Simulation summary

| formula | space group | method | result |
|---|---|---|---|
| BaMgSe4Sn | P4/nbm, #125 | PET-OMAD-S+D3(BJ) (machine-learned potential) | cell volume V (Z = 2) 399.0 Å³; volume per atom 28.50 Å³ |
| Pd5Rh | P4/mmm, #123 | r²SCAN+rVV10 | cell volume 87.84 Å³; number of atoms in the cell 6 |
| In6Se7 | P21/m, #11 | r²SCAN+rVV10 | unit cell volume 669.2 Å³; number of atoms in the cell 26 |
| F2O2Pd | P-1, #2 | rVV10 | unit-cell volume 129.8 Å³; number of atoms in the cell 10; volume per atom 12.98 Å³ |
| LuNaSSe | I41md | PBE | unit cell volume (16 atoms) 368.8 Å³ |
| Cu2ZnI4 | I-42m | r²SCAN+D3(BJ)-ATM | cell volume V (14 atoms) 427.7 Å³ |
| GaAl3Bi4 | P-4m2 | r2SCAN | conventional cell volume 258.2 Å³; number of formula units Z 1 |
| BiIO2Pb | P4/mmm, #123 | r²SCAN+rVV10 | conventional cell volume 220.7 Å³; number of formula units Z 2 |
| Ni5PbSi | P4/mmm | SevenNet-l3i5 (machine-learned potential) | unit cell volume (7 atoms) 92.48 Å³ |
| Sr15SnW8O40 | P1 | r²SCANh | unit cell volume 889.0 Å³; number of atoms in the cell 64; volume per atom 13.89 Å³ |
| AuGaSe2 | R-3m | LDA | unit cell volume (hexagonal axes) 271.9 Å³; number of formula units Z 3; volume per atom 22.66 Å³ |
| Mo5W | Cmmm, #65 | r²SCAN+SOC | unit cell volume (Z = 2) 188.3 Å³; volume per atom 15.69 Å³ |